crystal & symmetry & system & theory & remark & result \\
\hline
HfSiTe4 & Cmc21 & (010) facet, top layer Te, then Te and Te, from the bulk band edges & r2SCAN+rVV10 & - & E_vac − E_CBM 4.08 eV \\
CrBaLiF6 & P21/c & - & r2SCAN+U & - & bulk elastic modulus 41 GPa \\
ordered PbHg2Se1.5S1.5 & P1 & biaxial ε∥ = +2%, (001) plane & DFT-PBEsol & - & atomic volume 29.2 Å^3/atom \\
P substituting for Si at the Si(001)/SiO2 interface (rough model) & - & 0.84 × 10¹⁴ atoms per square centimeter & DFT-r2SCAN & another sort of site lies lower; a nearly equal site gives another shift; an idealized interface; this method failed its lab check & E(impurity at interface) − E(impurity in bulk Si) -0.10 eV \\
Ag2GdSi2 & I4/mmm & - & DFT-r2SCAN & - & reflectance at 450 nm 45 %; reflectance at 550 nm 49 %; reflectance at 633 nm 48 %; reflectance at 650 nm 47 % \\
Mn2VSbO6 & P21/c & at 600 K & r2SCAN+U & - & phonon frequency at 50% of cumulative κ_lat (grain size 100 nm) 76 cm-1; phonon frequency at 90% of cumulative κ_lat (grain size 100 nm) 312 cm-1 \\
ordered Zr0.5Ti0.5Ir3 & Fm-3m & superlattice, 1/1 stacking & MACE-MPA-0 (machine-learned potential) & - & atomic volume 15.3 Å^3/atom \\
TaCuS3 & Pnma & - & DFT-r2SCAN & - & elastic stiffness constant C44 22.9 GPa; elastic stiffness constant C55 36.3 GPa; elastic stiffness constant C66 24.1 GPa \\
ordered ZnSe0.25S0.5Te0.25 & Cm & +1.2% [100] uniaxial strain & r2SCAN+D4 & - & strain energy 0.825 meV per atom; σ (uniaxial, tension positive) 0.990 GPa \\
Ni5Co3 & Cmmm & - & DFT-r2SCAN & - & unit cell dimension a 6.891 Å; b-axis lattice constant 7.136 Å; lattice constant c 3.455 Å; D_calc 9.194 g/cm³; average nearest-neighbor distance 2.435 Å; average bond length from Co to its 12 closest atoms 2.467 Å \\
Cs3Cd2InBr8 & P-3m1 & - & r2SCAN+rVV10 & - & principal component of the electric field gradient at the cadmium site -7.57 ×10²¹ V/m²; electric field gradient asymmetry η at the cadmium nucleus 0.00; principal component of the electric field gradient at the indium site -2.36 ×10²¹ V/m²; electric field gradient asymmetry η at the indium nucleus 0.00; abs(CQ) for In 44.0 MHz; highest In NQR frequency 7.33 MHz \\
MgAg5Zn4 & P4/mmm & - & DFT-r2SCAN & - & enthalpy of formation -0.07 eV per atom \\
LiLaC2N4 & P21/m & - & DFT-r2SCAN & - & lattice vibrational free energy at 50 K 104 meV per atom; lattice vibrational free energy at 100 K 102 meV per atom; lattice vibrational free energy at 200 K 94 meV per atom; lattice vibrational free energy at 298 K 79 meV per atom; lattice vibrational free energy at 600 K 2 meV per atom; lattice vibrational free energy at 1000 K -150 meV per atom \\
V2CoO6 & Amm2 & - & r2SCAN+U & - & formation energy relative to the convex hull 84 meV per atom; D_calc 3.19 g/cm³ \\
A-site-ordered perovskite Mn4Cu3CaO12 & - & - & r2SCAN+U & - & formation energy relative to the convex hull 1 meV per atom; D_calc 5.72 g/cm³ \\
AgAlGe2O6 & C2/c & - & DFT-r2SCAN & - & principal component of the electric field gradient at the silver site -12.2 ×10²¹ V/m²; electric field gradient asymmetry η at the silver nucleus 1; principal component of the electric field gradient at the aluminum site -1.62 ×10²¹ V/m²; electric field gradient asymmetry η at the aluminum nucleus 0.44; abs(CQ) for Al 5.73 MHz; highest Al NQR frequency 1.66 MHz \\
NbAs(001)/InGaAs2(100) [zincblende (110)] & - & - & r2SCAN+rVV10 & - & shortest nearest-neighbor distance across the interface 2.64 Å \\
Bi2(SeO3)2(SeO4) & C2/c & - & DFT-HSE06 & - & calculated smallest valence-to-conduction band separation at the same k-point 5.09 eV \\
Ag6TiF12 & R-3 & - & DFT-HSE06 & - & calculated energy gap for one spin direction 3.88 eV \\
ordered W0.5Mo0.5O3 & R3m & - & mBEEF & - & atomic volume 14.2 Å^3/atom \\
GaYbGe & P63/mmc & - & DFT-r2SCAN & - & n(Yb 5d) per atom summed over filled states 1.8; band center ε_5d − EF of occupied Yb states -4.04 eV; n(Yb 4f) per atom summed over filled states 13.8; band center ε_4f − EF of occupied Yb states -0.41 eV; n(Ga 4s) per atom summed over filled states 0.9; band center ε_4s − EF of occupied Ga states -7.42 eV \\
LaAuO3 & Ama2 & - & SevenNet-l3i5 (machine-learned potential) & - & bulk elastic modulus 96 GPa \\
Mg3Sb2 & C2/m & - & DFT-r2SCAN & - & net magnetization 0.00 μB per atom \\
RbBe2P3O10 & C2/c & Cu on Be's site & r2SCAN with HSE06 band edges & - & zero-phonon line energy E_ZPL for capture of a hole by the defect with charge -1 4.33 eV; Franck–Condon relaxation energy on hole trapping by the -1 charge state 1.15 eV; mean energy of the phonons coupled to hole capture by a centre of charge -1 83 meV; classical barrier for nonradiative hole capture in charge state -1 2.19 eV; photoluminescence peak energy for radiative recombination of a valence-band hole with the defect in charge state -1 3.17 eV; emission FWHM at room temperature for hole capture in charge state -1 0.76 eV \\